Calculated properties

LaCuGeN in P4/nmm by r2SCAN -> energy above the hull (EAH) 0.0 meV atom⁻¹, cohesive energy per atom 4.98 eV atom⁻¹, DOS at the Fermi level 0.21 per eV per atom, unrenormalised electronic heat capacity coefficient 1.96 mJ/(mol K²), density ρ 7.25 g/cc
LuFe4Ge2 in P4_2/mnm by r2SCAN -> energy above the hull (EAH) 58 meV atom⁻¹, cohesive energy per atom 4.64 eV atom⁻¹, DOS at the Fermi level 0.50 per eV per atom, unrenormalised electronic heat capacity coefficient 8.19 mJ/(mol K²), density ρ 8.70 g/cc
SrMgAg2Al2 in P-3m1 by r2SCAN -> energy above the hull (EAH) 32 meV atom⁻¹, cohesive energy per atom 2.98 eV atom⁻¹, DOS at the Fermi level 0.37 per eV per atom, unrenormalised electronic heat capacity coefficient 5.22 mJ/(mol K²), density ρ 4.70 g/cc
SrCaO2 in R-3m by PET-OMAD-S (machine-learned potential) -> S(298.15 K) 97.60 J/(mol K)